We ran r²SCAN on Ba2Ga2Se5 (Pbca, no. 61) and found that its calculated minimum direct band gap is 2.21 eV.